* ordered Sr0.5Ca0.5O (R-3m, rhombohedral), at a temperature of 300 K: r²SCAN median mean free path Λ of thermal energy carriers 32 nm, median group velocity of heat-carrying phonons 3.4 km s⁻¹, median phonon lifetime (heat-carrying modes) 8.3 ps
* AlTe (aluminum monotelluride) (P63/mmc, hexagonal), at a temperature of 300 K: r2SCAN+rVV10 median mean free path Λ of thermal energy carriers 100 nm, median group velocity of heat-carrying phonons 1.9 km s⁻¹, median phonon lifetime (heat-carrying modes) 48 ps
* Ag2GaS3 (Cc, monoclinic), at a temperature of 300 K: r²SCAN median mean free path Λ of thermal energy carriers 45 nm, median group velocity of heat-carrying phonons 1.7 km s⁻¹, median phonon lifetime (heat-carrying modes) 21 ps
* GaPSeS3 (P1, triclinic), at a temperature of 300 K: r²SCAN median mean free path Λ of thermal energy carriers 53 nm, median group velocity of heat-carrying phonons 2.3 km s⁻¹, median phonon lifetime (heat-carrying modes) 22 ps
* Na3BaSr2Sb3 (Amm2, orthorhombic), at a temperature of 300 K: r2SCAN+rVV10 median mean free path Λ of thermal energy carriers 26 nm, median group velocity of heat-carrying phonons 2.0 km s⁻¹, median phonon lifetime (heat-carrying modes) 13 ps
* Sb3O4F (P21/c, monoclinic), at a temperature of 600 K: r²SCAN median mean free path Λ of thermal energy carriers 8.6 nm, median group velocity of heat-carrying phonons 1.5 km s⁻¹, median phonon lifetime (heat-carrying modes) 5.2 ps
* RuAl2 (Fddd), at 300 K: r²SCAN median mean free path Λ of thermal energy carriers 40 nm, median group velocity of heat-carrying phonons 3.8 km s⁻¹, median phonon lifetime (heat-carrying modes) 9.3 ps
* BaSm2O4 (Pnma, orthorhombic), at a temperature of 300 K: r²SCAN median mean free path Λ of thermal energy carriers 24 nm, median group velocity of heat-carrying phonons 2.4 km s⁻¹, median phonon lifetime (heat-carrying modes) 9.9 ps